the iron gallium telluride FeGa₂Te₄ [P4̄2m] was studied in DFT (LDA) (remark: not the ground state), where its unit-cell volume (7 atoms) equals 200.8 Å³.

Y₃GeSe₂ [C2/m] was studied in mBEEF, where its unit cell volume (Z = 2) equals 297.0 Å³.